Formula  Symmetry  Theory  Remark  Result
2H-tungsten sulfoselenide  -  r2SCANh  -  magnetic moment 0.00 μB/formula unit
RbZr2Pd2As3  P-4m2  r2SCAN+rVV10  -  net magnetic moment 0.00 μB per formula unit
MnO(OH)  Pmn21  r2SCAN+rVV10  -  total spin moment 0.00 μB per formula unit
tetragonal Nb5GaSn2  I4/mcm, No. 140  r2SCAN  -  net magnetic moment 0.00 μB per formula unit
SrAg2GeSe4  I222  r2SCAN+rVV10  -  magnetic moment 0.00 μB/formula unit
tetragonal La2Co2GeSi  P4mm, No. 99  PBEsol  other calculations of this phase find no net moment  magnetic moment 0.65 μB per formula unit
Sr2PBr  R-3m  r2SCAN+rVV10  -  total spin moment per formula unit 0.00 μB
tetragonal Mg28HgCd2ZnO32  I4/mmm, No. 139  r2SCANh  -  net magnetisation per formula unit 0.00 Bohr magnetons